trigonal AlGeO₃ in P3̄1m, temperature: 300, mass of: Al, mass: 52.0; Boltzmann equation in the hybrid HSE06, with Al's mass set to 52; direction-averaged lattice thermal conductivity κ_lat at room temperature from the HSE06 phonon BTE with one element's atomic mass altered 40.58 W/(m·K); κ_L along the highest-κ_L direction with one element's mass modified (BTE, HSE06, 300 K) 46.27 W/(m·K); HSE06 Boltzmann-transport lattice thermal conductivity κ_l along the poorest-conducting direction at room temperature after mass substitution on one element 29.21 W/(m·K); lattice thermal conductivity anisotropy ratio κ_max/κ_min at room temperature (BTE, HSE06, one element's mass changed) 1.58; mean lattice thermal conductivity κ_l at room temperature from HSE06 Boltzmann transport, with all elements monoisotopic and one assigned a different mass 41.47 W/(m·K); average phonon linewidth-to-frequency ratio at room temperature from the HSE06 Boltzmann transport equation with the mass of one element altered 0.76 %